First-principles data

| Formula | Space group | Method | Result |
|---|---|---|---|
| orthorhombic CaPtZn | Pnma, #62 | r2SCAN | electrons per atom (filled shells, Pt 5d) 9.5; band centre from the Fermi level (filled shells, Pt 5d) -3.14 eV; electrons per atom (filled shells, Zn 3d) 10; band centre from the Fermi level (filled shells, Zn 3d) -7.36 eV |
| Sr2MgGe2O7 | P-421m | r2SCAN | electrons per atom (filled shells, Ge 4s) 0.5; band centre from the valence band top (filled shells, Ge 4s) -6.07 eV; electrons per atom (filled shells, Ge 4p) 1.0; band centre from the valence band top (filled shells, Ge 4p) -3.10 eV; electrons per atom (filled shells, O 2p) 5.2; band centre from the valence band top (filled shells, O 2p) -1.43 eV |
| triclinic C12H8N2O4S3 | P-1, #2 | r2SCAN+rVV10 | electrons per atom (filled shells, N 2p) 1.8; band centre from the valence band top (filled shells, N 2p) -8.06 eV; electrons per atom (filled shells, S 3p) 3.8; band centre from the valence band top (filled shells, S 3p) -2.82 eV |
| tetragonal Bi2Cu2InO4Te2 | I4/mmm, #139 | r2SCAN+rVV10 | electrons per atom (filled shells, In 5s) 0.6; band centre from the Fermi level (filled shells, In 5s) -6.84 eV; electrons per atom (filled shells, In 5p) 0.7; band centre from the Fermi level (filled shells, In 5p) -5.28 eV; electrons per atom (filled shells, O 2p) 4.9; band centre from the Fermi level (filled shells, O 2p) -4.40 eV |
| tetragonal Bi2IrTi4 | I4/mcm, #140 | r2SCAN | electrons per atom (filled shells, Ti 3d) 2.9; band centre from the Fermi level (filled shells, Ti 3d) -1.78 eV; electrons per atom (filled shells, Ir 5d) 7.8; band centre from the Fermi level (filled shells, Ir 5d) -3.90 eV; electrons per atom (filled shells, Bi 6s) 1.7; band centre from the Fermi level (filled shells, Bi 6s) -11.43 eV |
| monoclinic Cl2Hg2O2Sr | P21/c, #14 | r2SCAN | electrons per atom (filled shells, Hg 5d) 9.8; band centre from the valence band top (filled shells, Hg 5d) -5.20 eV; electrons per atom (filled shells, O 2p) 5.1; band centre from the valence band top (filled shells, O 2p) -2.09 eV; electrons per atom (filled shells, Cl 3p) 5.8; band centre from the valence band top (filled shells, Cl 3p) -1.55 eV |
| orthorhombic Ag3Au2Pd3 | Pmmm, #47 | r2SCAN | electrons per atom (filled shells, Pd 4d) 9.5; band centre from the Fermi level (filled shells, Pd 4d) -2.03 eV; electrons per atom (filled shells, Ag 4d) 9.9; band centre from the Fermi level (filled shells, Ag 4d) -4.37 eV; electrons per atom (filled shells, Au 5d) 9.8; band centre from the Fermi level (filled shells, Au 5d) -4.05 eV |
| tetragonal AlPdRhZn | P4mm, #99 | r2SCAN | electrons per atom (filled shells, Al 3p) 2.2; band centre from the Fermi level (filled shells, Al 3p) -4.51 eV |
| monoclinic Bi4Pd3Pt | Cm, #8 | r2SCAN | electrons per atom (filled shells, Pd 4d) 9.4; band centre from the Fermi level (filled shells, Pd 4d) -3.04 eV; electrons per atom (filled shells, Pt 5d) 9.1; band centre from the Fermi level (filled shells, Pt 5d) -3.14 eV; electrons per atom (filled shells, Bi 6s) 1.9; band centre from the Fermi level (filled shells, Bi 6s) -10.97 eV |
| orthorhombic BiIn14Sb | Amm2, #38 | r2SCAN | electrons per atom (filled shells, In 5s) 1.3; band centre from the Fermi level (filled shells, In 5s) -4.84 eV; electrons per atom (filled shells, In 5p) 1.7; band centre from the Fermi level (filled shells, In 5p) -3.38 eV; electrons per atom (filled shells, Bi 6s) 1.8; band centre from the Fermi level (filled shells, Bi 6s) -10.76 eV |
| hexagonal IrSn2Ti6 | P-62m, #189 | r2SCAN | electrons per atom (filled shells, Sn 5p) 3.2; band centre from the Fermi level (filled shells, Sn 5p) -3.08 eV |
| monoclinic Al2FeSc8 | C2/m, #12 | r2SCAN | electrons per atom (filled shells, Sc 3d) 1.9; band centre from the Fermi level (filled shells, Sc 3d) -1.13 eV; electrons per atom (filled shells, Fe 3d) 7.0; band centre from the Fermi level (filled shells, Fe 3d) -1.51 eV; electrons per atom (filled shells, Al 3p) 2.8; band centre from the Fermi level (filled shells, Al 3p) -1.97 eV |